Computed values

Formula; Space group; Theory; Remark; Total magnetization per formula unit [Bohr magnetons]
Ni3GaGe2; P6/mmm; PBEsol; -; 0.00
CoAgCuPd; P3m1; PBE; another spin order may be lower; 1.96
Co2MnScC; #123; HSE12; other calculations of this phase find no net moment; 6.09
LuOF; P4/nmm; r²SCAN+rVV10; -; 0.00
OsTeSe; P21/c; r²SCAN+rVV10; -; 0.00
Ag2WTe4; I-42m; r²SCAN+rVV10; -; 0.00
InNi2Np2; #127; HSE06; not the ground state; 7.91
Cu7Mn; #12; r2SCAN; the magnetic order is undecided; 4.06
BiInCs3As; #46; r²SCAN+rVV10; -; 0.00
HgCs2O; #160; r²SCAN+rVV10; -; 0.00
PtFeF6; #148; HSE06; -; 4.0
TiAuP; Pm; r²SCAN+rVV10; -; 0.00
Pt12Y3K2Rb; #164; r2SCAN; -; 0.00
In2Sc6N5; #194; r²SCAN+rVV10; -; 0.00
Ag3Pd3Fe2; #99; PBE; another spin order may be lower; 7.45
Sc4GeTe4; C2/m; r²SCAN+D4; -; 0.00
WVS3Se; #156; r²SCAN+D3(BJ)-ATM; another spin order may be lower; 0.96
PdRe4V2Ti3; #123; r2SCAN; -; 0.00
ZrInSbO6; #4; r²SCAN+rVV10; -; 0.00
Li2BeH4; R-3; r2SCAN; -; 0.00
MgMn(CO3)2; R32; r²SCAN+U; -; 0.00
(SF3)(BF4) (trifluorosulfonium tetrafluoroborate); #160; PBE+D3; -; 0.00
CuSbF6 (cuprous hexafluoroantimonate); #148; r2SCAN; -; 0.00
Tm2Te5O13; #2; r²SCAN+rVV10; 4f moments left out; 0.00